First-principles data

Calculations on SnPt₂S₂Se₄ (#8) with r2SCAN+D3(BJ) yield a unit cell volume (Z = 2) of 398.3 Å³.
With AM05, we obtain for ZrTeH2 (R3m) a volume of the unit cell (hexagonal axes, 12 atoms) of 164.1 Å³.
With rev-vdW-DF2, we obtain for 1T-PtS₂ a unit cell volume (3 atoms) of 54.75 Å³.
Calculations on LiBH₄ (#62) with PET-OMat (a learned potential that was trained on PBE), at its own relaxed structure and not DFT's yield a unit cell volume (Z = 4) of 211.4 Å³ and a volume per atom of 8.810 Å³.
With PBE+U, we obtain for MnCr₂O₅ (#2) a cell volume V of 167.2 Å³ and a number of formula units Z of 2.
With PBE0, we obtain for BaCa₂P₂ (#164) a cell volume of 154.0 Å³ and a number of formula units Z of 1.
Calculations on HfNiGe (#186) with r²SCAN yield a volume of the unit cell of 93.00 Å³ and a number of formula units Z of 2.
With optB86b-vdW, we obtain for NbF5 (C2/m) a unit cell volume of 683.5 Å³ and a number of atoms in the cell of 48.
With LAK, we obtain for NaYSSe (#160) a unit-cell volume (hexagonal axes, Z = 3) of 293.7 Å³.
With r²SCAN, we obtain for DyAuGe (P63mc) a unit cell volume of 124.2 Å³ and a number of formula units Z of 2.
With HSE, we obtain for barite-type BaCrO₄ a volume of the conventional unit cell (24 atoms) of 374.6 Å³.
Calculations on NbS (#187) with GGA-PBEsol yield a volume of the unit cell of 30.34 Å³ and a number of formula units Z of 1.
Calculations on BiSeCl (#59) with LDA yield a volume of the unit cell of 167.9 Å³ and a number of formula units Z of 2.
With GGA-PBE, we obtain for Sr (#229) a cell volume (2 atoms) of 107.3 Å³.
Calculations on Er4Mg3Si2 (P2/m) with r²SCAN yield a unit cell volume (Z = 4) of 866.5 Å³.
With r2SCAN+rVV10, we obtain for NiAl₂ (#139) a volume of the conventional unit cell of 77.94 Å³ and a number of atoms in the cell of 6.